We ran PET-OMAD-S (machine-learned potential) on Hf4C in Pm-3m, #221 and found that its conventional cell volume (5 atoms) is 92.01 Å³ and its volume per atom is 18.40 Å³.

When GeSi7C8 in R3m, #160 is calculated with DFT (r2SCAN), the conventional cell volume (hexagonal axes) is 505.3 Å³ and the number of formula units Z is 3.

We ran PET-OMAD-S (machine-learned potential) on SnPbGeSi in I212121, #24 and found that its conventional cell volume (16 atoms) is 460.0 Å³.

When CaAl4 in I4/mmm, #139 is calculated with DFT (r2SCAN), the conventional cell volume (10 atoms) is 210.1 Å³ and the volume per atom is 21.01 Å³.

When Hf5OsSb2 in I4/mcm, #140 is calculated with DFT-PBE, the conventional cell volume is 686.4 Å³ and the number of atoms in the cell is 32.

We ran DFT-PBEsol on FeCo3Ga2 in P4/mmm, #123 and found that its conventional cell volume is 68.05 Å³, its number of formula units Z is 1 and its volume per atom is 11.34 Å³.

We ran r²SCAN+D4 on La(OH)3·H2O in Pmn21, #31 and found that its conventional cell volume is 177.0 Å³ and its number of formula units Z is 2.

We ran DFT (r2SCAN) on GdGaAl in P-6m2, #187 and found that its conventional cell volume (Z = 1) is 65.43 Å³.

We ran DFT-PBE on In3PSb2 in Cmcm, #63 (remark: doubtful: the cells may differ in a second way, such as a distortion that only some of them made, so their differences needn't come from the stated change) and found that its conventional cell volume is 631.7 Å³, its number of atoms in the cell is 24 and its volume per atom is 26.32 Å³.

When In2Te3 in Imm2, #44 is calculated with PET-OMAD-S (machine-learned potential), the conventional cell volume is 346.9 Å³ and the number of formula units Z is 2.

When BaScNi2Si2 in P4mm, #99 is calculated with vdW-DF3-opt2, the conventional cell volume (6 atoms) is 119.0 Å³.

When SnGeSb4Se8 in Cm, #8 is calculated with PBE+D3(BJ), the conventional cell volume is 728.8 Å³, the number of atoms in the cell is 28 and the volume per atom is 26.03 Å³.

When V3O5 in Cmc21, #36 is calculated with r²SCAN+U, the conventional cell volume (Z = 4) is 359.7 Å³.

We ran DFT-PBEsol on CaNbO3(OH) in P21, #4 and found that its conventional cell volume is 159.3 Å³, its number of formula units Z is 2 and its volume per atom is 11.38 Å³.

When HfZrTa2O8 in C222, #21 is calculated with DFT-PBEsol, the conventional cell volume is 320.2 Å³, the number of atoms in the cell is 24 and the volume per atom is 13.34 Å³.

When Ba3CaSe4 in Pm-3m, #221 is calculated with PET-OMAD-S (machine-learned potential), the conventional cell volume is 265.9 Å³ and the number of formula units Z is 1.